{"formula": "CmB6", "sg": "Pm-3m", "xc": "PBE", "unit cell volume [Å³]": 69.65, "number of atoms in the cell": 7}
{"formula": "tin telluride Sn3Te4", "sg": "C2/m", "xc": "HSE06", "unit cell volume [Å³]": 456.1, "number of formula units Z": 2}
{"formula": "calcium iridium germanide CaIrGe2", "sg": "Cmcm", "xc": "r2SCAN", "unit cell volume (16 atoms) [Å³]": 320.0}
{"formula": "W3TeSe4S", "sg": "Cm", "xc": "r2SCAN+rVV10", "unit cell volume (18 atoms) [Å³]": 382.9, "volume per atom [Å³]": 21.27}
{"formula": "intermetallic TaPt2", "sg": "I4/mmm", "xc": "PET-OMat-S (machine-learned potential)", "unit cell volume [Å³]": 98.66, "number of atoms in the cell": 6, "volume per atom [Å³]": 16.44}
{"formula": "ZrSiO4", "sg": "Amm2", "xc": "rigid-ion Morse (force field)", "unit cell volume [Å³]": 584.6, "number of atoms in the cell": 24}
{"formula": "Ca2RhPdGa", "sg": "Imm2", "xc": "HSE06", "unit cell volume (10 atoms) [Å³]": 212.4}
{"formula": "titanium nitride Ti3N4", "sg": "Pnma", "xc": "HSE06", "unit cell volume [Å³]": 275.3, "number of formula units Z": 4}
{"formula": "NbSeS", "sg": "Pm", "xc": "LDA", "unit cell volume [Å³]": 117.5, "number of atoms in the cell": 6}
{"formula": "Y4Pd4SiBi", "sg": "P4/m", "xc": "PET-OMAD-S (machine-learned potential)", "unit cell volume (10 atoms) [Å³]": 209.9}
{"formula": "Cd6S5Te", "sg": "P3m1", "xc": "Stillinger-Weber (force field)", "unit cell volume [Å³]": 314.3, "number of atoms in the cell": 12, "volume per atom [Å³]": 26.19}
{"formula": "magnesium platinum oxide Mg2Pt3O8", "sg": "P4_332", "xc": "r2SCAN", "unit cell volume (52 atoms) [Å³]": 623.0}
{"formula": "intermetallic Ta3WCo2", "sg": "Fmm2", "xc": "HSE06", "unit cell volume (Z = 4) [Å³]": 356.7, "volume per atom [Å³]": 14.86}
{"formula": "InNaPI", "sg": "R3m", "xc": "PET-OMat-S (machine-learned potential)", "unit cell volume (hexagonal axes) [Å³]": 342.6, "number of atoms in the cell": 12, "volume per atom [Å³]": 28.55}
{"formula": "FeCl2", "sg": "C2/m", "xc": "r2SCAN+U+rVV10", "unit cell volume (6 atoms) [Å³]": 129.7}
{"formula": "TaO2Br", "sg": "Cmcm", "xc": "r2SCAN", "unit cell volume (Z = 4) [Å³]": 314.6}
{"formula": "yttrium bismuth oxide Y3Bi13O24", "sg": "R3", "xc": "r2SCAN", "unit cell volume (hexagonal axes, 120 atoms) [Å³]": 2075, "volume per atom [Å³]": 17.29}
{"formula": "FePtCuNi2", "sg": "Pm", "xc": "EAM (force field)", "unit cell volume (10 atoms) [Å³]": 118.6}
{"formula": "In2GaAs3", "sg": "I-4m2", "xc": "PBE+D4", "unit cell volume (12 atoms) [Å³]": 321.1, "volume per atom [Å³]": 26.76}
{"formula": "K3CrO4", "sg": "I-42m", "xc": "r2SCAN+U", "unit cell volume [Å³]": 291.2, "number of formula units Z": 2}
{"formula": "Ba2YO3F", "sg": "P4/nmm", "xc": "r2SCAN", "unit cell volume [Å³]": 260.5, "number of formula units Z": 2, "volume per atom [Å³]": 18.61}
{"formula": "intermetallic Cu2AgZn", "sg": "P4/mmm", "xc": "r2SCAN+rVV10", "unit cell volume (4 atoms) [Å³]": 52.85}
{"formula": "Be3As4Se", "sg": "P-4m2", "xc": "r2SCAN", "unit cell volume [Å³]": 147.8, "number of formula units Z": 1}
{"formula": "stannite SnCu2BeSe4", "xc": "r2SCAN", "unit cell volume [Å³]": 344.1, "number of atoms in the cell": 16}